Computed values

Formula	Space group	Method	Result
Ag3GaS3	P21/c	DFT (r2SCAN)	hole effective mass at 24 degrees from the crystallographic a direction 0.41 m_e; b-axis hole mass m_h,b 1.2 m_e; effective mass of holes in the [101] direction 1.8 m_e
tetragonal Ra2CoNbO6	I4/mmm	r2SCAN+U	in-plane (ab) hole effective mass 1.7 m_e; c-axis hole mass m_h,c 0.82 m_e
monoclinic ordered Hf0.5Ti0.5RhSb	Pm	DFT (r2SCAN)	hole effective mass at 11 degrees from the crystallographic a direction 0.71 m_e; m_h* perpendicular to that direction 0.72 m_e
CuMg2Ta2O8	C2/c	DFT (r2SCAN)	hole effective mass m_h* at 2° from [001] 9.4 m_e; b-axis hole mass m_h,b 10 m_e
trigonal Tl3Mg2SnCl9	P-3m1	r2SCAN+rVV10	in-plane (ab) hole effective mass 2.1 m_e; c-axis hole mass m_h,c 33 m_e
Pm2MnCl8	C2/m	r2SCAN+U+rVV10	b-axis hole mass m_h,b 4.2 m_e; hole effective mass at 2° from the normal to the ab plane 22 m_e
Ag2Hg2US6	C2/m	r2SCAN+rVV10	b-axis hole mass m_h,b 0.39 m_e; m_h at 3° to the (100) plane normal 1.5 m_e; hole effective mass m_h* at 3° from [001] 5.2 m_e
monoclinic ordered Hg0.5Cd0.5Cl2	C2/m	r2SCAN+rVV10	b-axis hole mass m_h,b 1.2 m_e; hole effective mass at 13 degrees from the crystallographic a direction 2.0 m_e; hole effective mass at 13° from the normal to the ab plane 7.6 m_e
orthorhombic Cs2LiCuCl4	Fddd	r2SCAN+rVV10	c-axis hole mass m_h,c 5.6 m_e; hole effective mass along a 11 m_e; b-axis hole mass m_h,b 18 m_e
hexagonal TbZn3As3	P6_3/mmc	DFT (r2SCAN)	in-plane (ab) hole effective mass 0.31 m_e; c-axis hole mass m_h,c 0.70 m_e
monoclinic MgPu2O8	C2/m	DFT (r2SCAN)	b-axis hole mass m_h,b 4.6 m_e; effective mass of holes in the [101] direction 10 m_e
orthorhombic Ag(OH)F	P2_12_12_1	DFT (r2SCAN)	hole effective mass along a 1.6 m_e; b-axis hole mass m_h,b 1.6 m_e; c-axis hole mass m_h,c 2.2 m_e